First-principles data

| formula | symmetry | system | method | calculated band gap [eV] |
|---|---|---|---|---|
| MnSTe | F-43m | on the lattice of ReSTe | HSE06 | 0.21 |
| RhCrGaO6 | P4_2nm | - | HSE06 | 0.37 |